r2SCAN+rVV10 predicts that Zn<sub>3</sub>HgSe<sub>4</sub> (P-43m) has a cell volume V of 191.5 Å³, a number of formula units Z of 1 and a volume per atom of 23.94 Å³.